DFT results

| formula | space group | theory | E<sub>f</sub> [eV atom⁻¹] |
|---|---|---|---|
| YRh<sub>4</sub>Ge<sub>2</sub> | Pnma | r2SCAN | -0.8 |